Simulation summary

1. Zn₆Ag₅Sc (Immm): DFT-r2SCAN conventional cell volume (Z = 2) 384.5 Å³
2. BiAu₂Sr₂ (Cmmm): DFT-r2SCAN conventional cell volume 284.2 Å³, number of atoms in the cell 10, volume per atom 28.43 Å³
3. Ni₃PtSi₄ (R3): DFT-PBEsol conventional cell volume (hexagonal axes) 288.6 Å³, number of atoms in the cell 24, volume per atom 12.03 Å³
4. NbBrCl (P3m1): r2SCAN+D3(BJ) (remark: doubtful: the cells may be in different spin or electronic states, so their differences needn't come from the stated change) conventional cell volume (3 atoms) 63.11 Å³
5. trigonal elemental selenium: DFT (LDA) conventional cell volume (3 atoms) 69.05 Å³, volume per atom 23.02 Å³
6. CaLa2CrO6 (R-3): revPBE conventional cell volume (hexagonal axes) 411.8 Å³, number of formula units Z 3
7. NiCo₃Si₈ (R3̄m): DFT (LDA) conventional cell volume (hexagonal axes) 441.9 Å³, number of formula units Z 3, volume per atom 12.27 Å³
8. cubic gallium monophosphide: RPBE+D3 conventional cell volume (Z = 4) 168.5 Å³
9. Ni₂Mg₃CaH₈ (C2/c): DFT-r2SCAN conventional cell volume 572.9 Å³, number of atoms in the cell 56, volume per atom 10.23 Å³
10. Pd₂Cu₇ (P3̄1m): DFT-PBEsol conventional cell volume 109.3 Å³, number of atoms in the cell 9, volume per atom 12.15 Å³
11. WAgO₃ (Pm3̄m): SevenNet-l3i5 (machine-learned potential) conventional cell volume (5 atoms) 64.27 Å³
12. Hf₂PdSe₆ (C2/m): r2SCAN+rVV10 conventional cell volume (18 atoms) 423.0 Å³, volume per atom 23.50 Å³
13. Mo₂Er₃B₁₀ (P2/m): DFT-PBE conventional cell volume (15 atoms) 161.7 Å³
14. Bi₂TiZr₃Sb₂ (P3m1): PET-OMat-S (machine-learned potential) conventional cell volume 202.2 Å³, number of formula units Z 1
15. TiUCsTe₅ (Pmma): SevenNet-l3i5 (machine-learned potential) conventional cell volume 563.4 Å³, number of formula units Z 2, volume per atom 35.21 Å³
16. L12 Ga₃Np: DFT-r2SCAN conventional cell volume (4 atoms) 77.40 Å³